DFT results

platinum aluminum fluoride PtAl7F24 [P-1] by r2SCAN meta-GGA (remark: the magnetic order is undecided) → net magnetic moment μ 0.03 μ_B/atom
yttrium bismuth selenide Y4Bi3Se [Cmmm] by r2SCAN+rVV10 → electronic density of states at the Fermi level N(EF) 0.26 per eV per atom
titanium ruthenium silicide Ti2RuSi2 [P4/mbm] by r2SCAN meta-GGA → calculated density 5.787 g/cm3, mean nearest-neighbour distance 2.453 Å, a 6.154 Å, unit-cell edge length c 3.834 Å, average nearest-neighbor distance at the 4-coordinate Ru site 2.388 Å
Sr6YAl(BO3)6 [R-3], at 600 K by r2SCAN meta-GGA → percentage ratio of third-order to harmonic forces under classical thermal sampling 19, percent of heat-carrying phonon scattering due to four-phonon processes 14, percentage of lattice thermal conductivity from wave-like tunnelling 37